{"formula": "CsCl-type CoSi", "sg": "Pm-3m", "xc": "PBEsol", "remark": "doubtful", "magnetic moment [μB per formula unit]": 0.49}
{"formula": "Co1 Hf1 Li1 O4", "sg": "Imma", "xc": "r2SCAN", "magnetic moment [μB per formula unit]": 0.00}
{"formula": "Na1 Te2 Tm1", "sg": "R-3m", "xc": "r²SCAN+rVV10", "remark": "4f moments left out", "magnetic moment [μB per formula unit]": 0.00}
{"formula": "Sr2Ca5Cd2Se3S6", "sg": "P-3m1", "xc": "r²SCAN+rVV10", "magnetic moment [μB per formula unit]": 0.00}